Calculated properties

Ti6Mn7H2 (space group C2/m) by PBEsol -> unit cell volume 343.5 Å³, number of atoms in the cell 30, volume per atom 11.45 Å³
Cs2V2F11 (space group I4/mmm) by r²SCAN+U -> unit cell volume (30 atoms) 596.1 Å³, volume per atom 19.87 Å³
chromous sulfide (CrS) (space group P63/mmc) by r²SCAN -> unit cell volume (4 atoms) 61.23 Å³
ThAsS (space group P4/nmm) by r²SCAN -> unit cell volume (6 atoms) 135.7 Å³
BiSbTe3 (space group R3m) by PBE+D3(BJ) -> unit cell volume (hexagonal axes, 15 atoms) 488.2 Å³, volume per atom 32.55 Å³
La3TeS2 (space group I4/mmm) by PET-OMAD-S (machine-learned potential) -> unit cell volume 328.8 Å³, number of formula units Z 2
Hg4SeSTe2 (space group P4/mmm) by r²SCAN -> unit cell volume 203.6 Å³, number of formula units Z 1
Pt2Ru2GeSi3 (space group Pm) by PET-OMat-S (machine-learned potential) -> unit cell volume (8 atoms) 118.1 Å³
V2Co (space group I4/mcm) by r²SCAN -> unit cell volume (12 atoms) 149.0 Å³
K2Zn3Cl8 (space group C2/m) by r²SCAN+rVV10 -> unit cell volume 698.4 Å³, number of atoms in the cell 26
PdHg4 (space group Im-3m) by r²SCAN -> unit cell volume 248.0 Å³, number of formula units Z 2
Ti4CoNi3Si4 (space group Pm) by MACE-MPA-0 (machine-learned potential) -> unit cell volume (Z = 1) 158.7 Å³, volume per atom 13.22 Å³
NiCu2Zn3 (space group P4/mmm) by PBEsol -> unit cell volume (6 atoms) 72.54 Å³
BiTaO4 (space group C2/c) by r²SCAN+D3 -> unit cell volume (Z = 4) 330.0 Å³
VTa3 (space group P4/mmm) by r²SCAN -> unit cell volume (4 atoms) 67.87 Å³
Sc3V7C8 (space group I4/m) by r²SCAN -> unit cell volume (144 atoms) 1568 Å³